DFT results

Calculations on CuCoSn4 in I422 with PET-OMat-S (machine-learned potential) yield a polycrystalline shear modulus in the Voigt-Reuss-Hill approximation of 34.32 GPa, a VRH-averaged elastic modulus E of 88.33 GPa, a C11 of 121.7 GPa, a C12 of 32.87 GPa, a C13 of 45.92 GPa and a C33 of 130.8 GPa.